Computed values

compound  symmetry  case  functional  mean CLTE, 300 K to 800 K (MD, universal potential) [10⁻⁶/K]
SrPtIn$_{4}$  Cmcm  temperature: 800  PET-MAD, by classical dynamics  21.0